DFT results

Compound & Space group & System & Functional & Remark & Result \\
\hline
amorphous hafnium lanthanum silicon tantalum oxide (La/(Hf+La+Si+Ta) = 0.26, Si/(Hf+La+Si+Ta) = 0.23, Ta/(Hf+La+Si+Ta) = 0.23) & - & - & r2SCAN with HSE06's shift & a learned potential made the glass & calculated optical band gap (Tauc) 5.207 eV; n at 633 nm 1.958 \\
Cmc21 BaZnF4(010) on P3m1 CuScS2(11-20) & - & - & r2SCAN+rVV10 & - & work of separation (WoS) 0.71 J/m^2; shortest interatomic distance across the interface 2.09 Å; interfacial dipole shift -1.64 eV \\
Zr5Sn3 & No. 193 & - & DFT (r2SCAN) & - & percent change in lattice parameter a per 1% change in volume 0.31; percent change in lattice parameter c per 1% change in volume 0.39 \\
Sc7CBr12 & R3 & (13-41) surface, ending in 3 Br (out of CBr12) over Sc, 3 Sc, CBr9 (out of CBr12) and 3 Sc, from the bulk band edges & r2SCAN+rVV10 & - & surface EA 3.65 eV \\